Computed values

We ran MACE-MPA-0+D3(BJ) (machine-learned potential) on LuAl2CNO [R-3m] and found that its unit-cell volume (hexagonal axes, 36 atoms) is 419.1 Å³. We ran r2SCAN+rVV10 on monoclinic AgCd3Cl8 [C2/m] and found that its unit-cell volume is 583.4 Å³ and its number of formula units Z is 2. We ran PET-OMat-S (machine-learned potential) on Al4Ru2CoCu [Amm2] and found that its unit cell volume (16 atoms) is 208.2 Å³. When orthorhombic Cd7HgSeTe7 [Pmm2] is calculated with SevenNet-0 (machine-learned potential), the cell volume is 571.6 Å³ and the number of formula units Z is 1. We ran MACE-MPA-0 (machine-learned potential) on rhombohedral Sc2O3 [R-3c] and found that its unit cell volume (hexagonal axes) is 358.6 Å³, its number of formula units Z is 6 and its volume per atom is 11.95 Å³. We ran r2SCAN meta-GGA on monoclinic La8Mg3Co2 [C2/m] and found that its cell volume V is 770.4 Å³ and its number of formula units Z is 2. We ran r2SCAN meta-GGA on eta-AuSn4 [Ccce] and found that its conventional cell volume is 510.1 Å³ and its number of formula units Z is 4. When hexagonal Ge2S3 [P6_3/mmc] is calculated with vdW-DF-cx, the unit cell volume (10 atoms) is 192.7 Å³. We ran DFT (PBEsol) on trigonal Mg4CdTe5 [P3m1] and found that its unit-cell volume is 671.6 Å³ and its number of formula units Z is 2. We ran HSE06+D3 on monoclinic C8H18N2Te4 [C2/m] and found that its cell volume V (Z = 2) is 892.7 Å³. When orthorhombic FeCoNiSi6 [Imm2] is calculated with SevenNet-l3i5 (machine-learned potential), the conventional cell volume is 231.1 Å³ and the number of atoms in the cell is 18. We ran SevenNet-0 (machine-learned potential) on cubic ThS [Fm-3m] and found that its unit-cell volume is 186.2 Å³, its number of formula units Z is 4 and its volume per atom is 23.27 Å³.